DFT results

* monoclinic BaCaF2 (space group C2/m): SevenNet-l3i5 (machine-learned potential) unit cell volume 207.9 Å³, number of formula units Z 2
* monoclinic OsBe3B (space group Cm): PBE unit cell volume (10 atoms) 92.50 Å³, volume per atom 9.250 Å³